## La2(CN2)NCl (Cmmm)
r²SCAN+rVV10 results
max. AOFM for longitudinal acoustic waves: 6.19 10⁻¹⁵ s³/kg
maximum n⁷p²/(ρv) for Brillouin scattering: 373.3 10⁻⁹ m² s/kg
mean refractive index change per unit pressure: 8.44 10⁻³ per GPa
largest stress-optical coefficient: 20.7 per TPa